Simulation summary

formula, space group, functional, result
P-3m1 SrZn2As2(0001) on P63/mmc MoS2(0001), -, r²SCAN+rVV10, work of separation 0.39 J/m²; minimum interfacial distance 2.77 Å; interface dipole potential 0.04 eV
BaHfSe2S, P4/mmm, r²SCAN+rVV10, valence-band separation E_v1 − E_v2 0.00 eV